| crystal | functional | remark | result |
|---|---|---|---|
| a-ZTO (Sn:Zn = 60:40) | r2SCAN+rVV10 | a learned potential made the glass | ε_∞ 4.32; total static dielectric constant 15.3 |
| LiInSi2O6 pyroxene | r2SCAN | - | STH level depth 2.39 eV; self-trapping energy E_ST of a hole 0.93 eV |